Simulation summary

Compound & Symmetry & System & Method & Remark & Result \\
\hline
rhombohedral Ga$_4$CdP$_4$S & R3m & - & HSE06 & - & electronic permittivity 8.17; refractive index 2.86; birefringence 0.008; reflectance below the gap 0.232; electronic polarisability 35.5 Å³ per formula unit \\
orthorhombic W$_2$MgN$_4$ (310) surface & Pnnm & - & r2SCAN & - & surface energy 1.13 J/m² \\
monoclinic IrKTeSe & C2/m & - & LDA & doubtful: it includes the strain energy of another functional's geometry & energy of mixing from KIrTe2 and KIrSe2 in the R-3m structure 26.18 meV/atom \\
monoclinic CsKH$_6$TeO$_{10}$S & P2$_1$/c & - & r2SCAN & - & formation energy -1.40 eV per atom \\
rhombohedral AlGa$_3$PAs$_3$ & R3m & - & HSE06 & without LO-TO splitting & highest zone-center phonon frequency 387 cm⁻¹ \\
cubic barium disilicide & - & Ba$_{\mathrm{i}}^{0}$, 24-atom cell & r2SCAN & - & calculated gap between filled and empty levels 0.000 eV \\
monoclinic Sc$_3$LaTe$_6$ & P2$_1$/m & - & r2SCAN+rVV10 & - & hole mass (at 11° from [10−1]) 0.23 m_e; hole mass (along b) 0.87 m_e; hole mass (at 12° from [101]) 1.1 m_e \\
monoclinic Ba$_6$SeS$_5$ & C2/m & at 600 K & r2SCAN+rVV10 & - & lattice thermal conductivity 2.6 W/(m K); isotopically pure lattice thermal conductivity 2.6 W/(m K); lattice thermal conductivity in 100 nm grains 1.7 W/(m K); lattice thermal diffusivity 2.1 mm²/s; isochoric heat capacity 1.24 MJ/(m³ K); heat capacity weighted anharmonic linewidth percent of frequency 5.4 \\
hexagonal Bi$_2$ZnHf$_6$ & P$\bar{6}$2m & - & r2SCAN & - & unscreened plasma energy of free electrons 2.71 eV; least unscreened plasma energy over polarisations 1.74 eV; lowest plasmon 17.45 eV; sunlight absorbed by an opaque piece 48 %; daylight through a 10 nm film 22 %; width of hyperbolic range 0.00 eV \\
orthorhombic Al$_3$Cu$_3$Zr$_2$Hf & Amm2 & - & r2SCAN & - & elastic constant (C44) 74.6 GPa; elastic constant (C55) 112 GPa; elastic constant (C66) 113 GPa \\
orthorhombic CoAgCaF$_6$ & P2$_1$2$_1$2$_1$ & - & r2SCAN+U & the magnetic order is undecided & largest atomic moment 3.10 μB; magnetisation 0.00 T; lead of parallel spins over the best other order -1 meV per magnetic atom \\
orthorhombic Rb$_4$As$_3$ & Cmcm & - & r2SCAN+rVV10 & - & electron density of states mass 3.1 m_e; effective density of conduction states at 300 K 1.4e+20 per cm³; distance to the next conduction band of its spin 0.00 eV; hole mass 2.8 m_e; hole density of states mass 3.0 m_e; effective density of valence states at 300 K 1.3e+20 per cm³ \\
orthorhombic Zn$_2$Sc$_3$Y & Pmc2$_1$ & - & r2SCAN & - & states at the Fermi level per eV per atom of its element (Y 4d) 0.63; states at the Fermi level per eV per atom of its element (Sc 3d) 0.51; states at the Fermi level per eV per atom of its element (Zn 3d) 0.013 \\
tetragonal AuPt$_4$Sr$_2$Ge$_3$ & P$\bar{4}$m2 & - & r2SCAN & - & states at the Fermi level 0.44 per eV per atom \\
hexagonal Fe$_3$Zr$_2$Si (0001) surface & P6$_3$/mmc & a half-occupied layer of Si termination above Zr & r2SCAN & - & tensile surface stress averaged over directions 3.2 N/m \\
tetragonal Ru$_2$ScKO$_6$ & P4/mmm & at 3 GPa & PBEsol & - & volume 11.1 Å³ per atom \\